According to PBEsol, Ga6N2SbAs3 (space group P1) has a mean interatomic distance between antimony and its 4 nearest neighbouring atoms of 2.576 Å.